Simulation summary

At the r2SCAN level, Sr5Al5Ge (P-6m2) shows a ratio of absorption cross-section to particle volume for a small sphere suspended in water at wavelengths of 400 to 700 nm of 17 μm²/μm³ and a ratio of absorption cross-section to particle volume for a small sphere suspended in water at wavelengths of 700 to 1350 nm of 4.6 μm²/μm³.

According to r2SCAN, Mg5Sb4 (Cmce) has a ratio of absorption cross-section to particle volume for a small sphere suspended in water at wavelengths of 400 to 700 nm of 8.3 μm²/μm³ and a ratio of absorption cross-section to particle volume for a small sphere suspended in water at wavelengths of 700 to 1350 nm of 3.0 μm²/μm³.

According to r2SCAN, Yb (P63/mmc) has a ratio of absorption cross-section to particle volume for a small sphere suspended in water at wavelengths of 400 to 700 nm of 21 μm²/μm³ and a ratio of absorption cross-section to particle volume for a small sphere suspended in water at wavelengths of 700 to 1350 nm of 6.7 μm²/μm³.

According to r2SCAN, B20 TcSi has a ratio of absorption cross-section to particle volume for a small sphere suspended in water at wavelengths of 400 to 700 nm of 11 μm²/μm³ and a ratio of absorption cross-section to particle volume for a small sphere suspended in water at wavelengths of 700 to 1350 nm of 5.6 μm²/μm³.

At the r2SCAN level, Ca2LaNi4In2 (C2/m) shows a ratio of absorption cross-section to particle volume for a small sphere suspended in water at wavelengths of 400 to 700 nm of 22 μm²/μm³ and a ratio of absorption cross-section to particle volume for a small sphere suspended in water at wavelengths of 700 to 1350 nm of 6.7 μm²/μm³.

At the r2SCAN level, Ce2Ir5B2 (R-3m) shows a ratio of absorption cross-section to particle volume for a small sphere suspended in water at wavelengths of 400 to 700 nm of 10 μm²/μm³ and a ratio of absorption cross-section to particle volume for a small sphere suspended in water at wavelengths of 700 to 1350 nm of 3.0 μm²/μm³.

According to r2SCAN, α-Pa has a ratio of absorption cross-section to particle volume for a small sphere suspended in water at wavelengths of 400 to 700 nm of 9.6 μm²/μm³ and a ratio of absorption cross-section to particle volume for a small sphere suspended in water at wavelengths of 700 to 1350 nm of 1.8 μm²/μm³.

According to r2SCAN, SrRuCuGe2 (I-4m2) has a ratio of absorption cross-section to particle volume for a small sphere suspended in water at wavelengths of 400 to 700 nm of 19 μm²/μm³ and a ratio of absorption cross-section to particle volume for a small sphere suspended in water at wavelengths of 700 to 1350 nm of 8.7 μm²/μm³.

According to r2SCAN, Sc2Au2Zn15 (R-3m) has a ratio of absorption cross-section to particle volume for a small sphere suspended in water at wavelengths of 400 to 700 nm of 12 μm²/μm³ and a ratio of absorption cross-section to particle volume for a small sphere suspended in water at wavelengths of 700 to 1350 nm of 4.9 μm²/μm³.

According to r2SCAN+rVV10, Sb2Se (C2/m) has a ratio of absorption cross-section to particle volume for a small sphere suspended in water at wavelengths of 400 to 700 nm of 9.0 μm²/μm³ and a ratio of absorption cross-section to particle volume for a small sphere suspended in water at wavelengths of 700 to 1350 nm of 3.5 μm²/μm³.

At the r2SCAN+rVV10 level, BiAuSe (P3m1) shows a ratio of absorption cross-section to particle volume for a small sphere suspended in water at wavelengths of 400 to 700 nm of 8.0 μm²/μm³ and a ratio of absorption cross-section to particle volume for a small sphere suspended in water at wavelengths of 700 to 1350 nm of 1.6 μm²/μm³.

At the r2SCAN level, Ca3Pd7Al2 (R-3m) shows a ratio of absorption cross-section to particle volume for a small sphere suspended in water at wavelengths of 400 to 700 nm of 23 μm²/μm³ and a ratio of absorption cross-section to particle volume for a small sphere suspended in water at wavelengths of 700 to 1350 nm of 4.9 μm²/μm³.

According to r2SCAN, Ti5Nb5As6 (Amm2) has a ratio of absorption cross-section to particle volume for a small sphere suspended in water at wavelengths of 400 to 700 nm of 14 μm²/μm³ and a ratio of absorption cross-section to particle volume for a small sphere suspended in water at wavelengths of 700 to 1350 nm of 3.9 μm²/μm³.

At the r2SCAN level, LaAuZn2Al (Imm2) shows a ratio of absorption cross-section to particle volume for a small sphere suspended in water at wavelengths of 400 to 700 nm of 20 μm²/μm³ and a ratio of absorption cross-section to particle volume for a small sphere suspended in water at wavelengths of 700 to 1350 nm of 5.5 μm²/μm³.

At the r2SCAN level, NaGdRhH6 (F-43m) shows a ratio of absorption cross-section to particle volume for a small sphere suspended in water at wavelengths of 400 to 700 nm of 15 μm²/μm³ and a ratio of absorption cross-section to particle volume for a small sphere suspended in water at wavelengths of 700 to 1350 nm of 20 μm²/μm³.

According to r2SCAN+rVV10, Li2ZrGeTe4 (P2/m) has a ratio of absorption cross-section to particle volume for a small sphere suspended in water at wavelengths of 400 to 700 nm of 8.5 μm²/μm³ and a ratio of absorption cross-section to particle volume for a small sphere suspended in water at wavelengths of 700 to 1350 nm of 2.3 μm²/μm³.

At the r2SCAN level, Cu6GaGe (P-6m2) shows a ratio of absorption cross-section to particle volume for a small sphere suspended in water at wavelengths of 400 to 700 nm of 22 μm²/μm³ and a ratio of absorption cross-section to particle volume for a small sphere suspended in water at wavelengths of 700 to 1350 nm of 3.3 μm²/μm³.

At the r2SCAN level, NdRhIn (P-62m) shows a ratio of absorption cross-section to particle volume for a small sphere suspended in water at wavelengths of 400 to 700 nm of 15 μm²/μm³ and a ratio of absorption cross-section to particle volume for a small sphere suspended in water at wavelengths of 700 to 1350 nm of 6.6 μm²/μm³.

According to r2SCAN, La2Ni4AlSn3 (P-4m2) has a ratio of absorption cross-section to particle volume for a small sphere suspended in water at wavelengths of 400 to 700 nm of 21 μm²/μm³ and a ratio of absorption cross-section to particle volume for a small sphere suspended in water at wavelengths of 700 to 1350 nm of 8.2 μm²/μm³.

According to r2SCAN, Ta3Mn (Immm) has a ratio of absorption cross-section to particle volume for a small sphere suspended in water at wavelengths of 400 to 700 nm of 11 μm²/μm³ and a ratio of absorption cross-section to particle volume for a small sphere suspended in water at wavelengths of 700 to 1350 nm of 3.5 μm²/μm³.

According to r2SCAN, LaNiCuIn2 (P4/nmm) has a ratio of absorption cross-section to particle volume for a small sphere suspended in water at wavelengths of 400 to 700 nm of 24 μm²/μm³ and a ratio of absorption cross-section to particle volume for a small sphere suspended in water at wavelengths of 700 to 1350 nm of 6.6 μm²/μm³.

According to r2SCAN, Mg3Au4Al7 (C2/m) has a ratio of absorption cross-section to particle volume for a small sphere suspended in water at wavelengths of 400 to 700 nm of 11 μm²/μm³ and a ratio of absorption cross-section to particle volume for a small sphere suspended in water at wavelengths of 700 to 1350 nm of 3.1 μm²/μm³.

According to r2SCAN, Ba2AgZn (Amm2) has a ratio of absorption cross-section to particle volume for a small sphere suspended in water at wavelengths of 400 to 700 nm of 42 μm²/μm³ and a ratio of absorption cross-section to particle volume for a small sphere suspended in water at wavelengths of 700 to 1350 nm of 5.9 μm²/μm³.

According to r2SCAN, Sr2MgAu2 (Immm) has a ratio of absorption cross-section to particle volume for a small sphere suspended in water at wavelengths of 400 to 700 nm of 35 μm²/μm³ and a ratio of absorption cross-section to particle volume for a small sphere suspended in water at wavelengths of 700 to 1350 nm of 5.1 μm²/μm³.

According to r2SCAN, LaIrPt (Imma) has a ratio of absorption cross-section to particle volume for a small sphere suspended in water at wavelengths of 400 to 700 nm of 13 μm²/μm³ and a ratio of absorption cross-section to particle volume for a small sphere suspended in water at wavelengths of 700 to 1350 nm of 3.1 μm²/μm³.

At the r2SCAN level, Mg14NiCu (Amm2) shows a ratio of absorption cross-section to particle volume for a small sphere suspended in water at wavelengths of 400 to 700 nm of 6.5 μm²/μm³ and a ratio of absorption cross-section to particle volume for a small sphere suspended in water at wavelengths of 700 to 1350 nm of 1.8 μm²/μm³.

At the r2SCAN level, Ca8Pt3Au2 (Cmmm) shows a ratio of absorption cross-section to particle volume for a small sphere suspended in water at wavelengths of 400 to 700 nm of 39 μm²/μm³ and a ratio of absorption cross-section to particle volume for a small sphere suspended in water at wavelengths of 700 to 1350 nm of 5.3 μm²/μm³.

According to r2SCAN, Sr2Y2Sn2S (I4/mmm) has a ratio of absorption cross-section to particle volume for a small sphere suspended in water at wavelengths of 400 to 700 nm of 18 μm²/μm³ and a ratio of absorption cross-section to particle volume for a small sphere suspended in water at wavelengths of 700 to 1350 nm of 5.4 μm²/μm³.

According to r2SCAN, YNiBi (P63mc) has a ratio of absorption cross-section to particle volume for a small sphere suspended in water at wavelengths of 400 to 700 nm of 12 μm²/μm³ and a ratio of absorption cross-section to particle volume for a small sphere suspended in water at wavelengths of 700 to 1350 nm of 2.7 μm²/μm³.

At the r2SCAN+rVV10 level, AgNTe2 (Cmmm) shows a ratio of absorption cross-section to particle volume for a small sphere suspended in water at wavelengths of 400 to 700 nm of 37 μm²/μm³ and a ratio of absorption cross-section to particle volume for a small sphere suspended in water at wavelengths of 700 to 1350 nm of 4.9 μm²/μm³.

According to r2SCAN, CoNiPt2 (Pmmm) has a ratio of absorption cross-section to particle volume for a small sphere suspended in water at wavelengths of 400 to 700 nm of 12 μm²/μm³ and a ratio of absorption cross-section to particle volume for a small sphere suspended in water at wavelengths of 700 to 1350 nm of 3.4 μm²/μm³.

According to r2SCAN, Sc3P2Te (P63/mmc) has a ratio of absorption cross-section to particle volume for a small sphere suspended in water at wavelengths of 400 to 700 nm of 12 μm²/μm³ and a ratio of absorption cross-section to particle volume for a small sphere suspended in water at wavelengths of 700 to 1350 nm of 7.3 μm²/μm³.